Calculations on non-crystalline Si–H (88 at.% Si and 12 at.% H, 2.258 g/cc) with r2SCAN+rVV10 (remark: a learned potential made the glass) yield a constant-volume specific heat (harmonic approximation, 500 K) of 0.880 J g⁻¹ K⁻¹ and a constant-volume specific heat (harmonic approximation, 600 K) of 0.908 J g⁻¹ K⁻¹. With r2SCAN meta-GGA, we obtain for the (110) face of Hf2Zr3C2N3 (space group No. 139) (9.2 Å film) a mean density of states in a window of roughly ±0.2 eV centred on EF of 0.191 states/eV per atom.